First-principles data

LaCu2 (P6/mmm); r2SCAN meta-GGA; root-mean-square displacement of lanthanum along the c axis at 298 K: 0.103 Å; root-mean-square displacement of lanthanum perpendicular to the c axis at 298 K: 0.112 Å; root-mean-square displacement of copper along the c axis at 298 K: 0.133 Å; root-mean-square displacement of copper perpendicular to the c axis at 298 K: 0.108 Å
double perovskite LiNd2OsO6; r2SCAN meta-GGA; rms displacement u_rms of Os along [100] at T = 298 K: 0.060 Å; rms displacement of Os along the b axis at 298 K: 0.061 Å; root-mean-square displacement of osmium along the c axis at 298 K: 0.058 Å; rms displacement u_rms of O along [100] at T = 298 K: 0.083 Å; rms displacement of O along the b axis at 298 K: 0.083 Å; root-mean-square displacement of oxygen along the c axis at 298 K: 0.081 Å